First-principles data

Crystal, Symmetry, Case, Functional, Work function [eV]
Ga1 Ge1 Sr1, "P63/mmc, no. 194", "(0001) surface, outermost layer a half layer of Sr, subsurface Ge", r2SCAN, 2.48
Sn1 Te2 Tl1, "P-3m1, no. 164", (10-12) surface, r²SCAN+rVV10, 4.61
N1 Ni8, "Fm-3m, no. 225", "(1 1 0) surface, outermost layer a half layer of Ni, subsurface Ni4N", r2SCAN, 4.50
TmNi2RuBe2, Cmmm, "(100) surface, no spin", r2SCAN, 4.14
In1 Sb1 Se2, "R-3m, no. 166", (10-17) surface, r²SCAN+rVV10, 4.07
WCr, Pm-3m, "(110) surface, 10.6 Å film", r2SCAN, 4.86
Ag2 Al7 Sr3, "R-3m, no. 166", "(0001) surface, outermost layer Sr, subsurface 3 Al", r2SCAN, 1.72
Nb2 S3, "P21/m, no. 11", "(2 0 -1) surface, outermost layer a half layer of Nb, subsurface a half layer of S, S and 2 S", r2SCAN, 4.07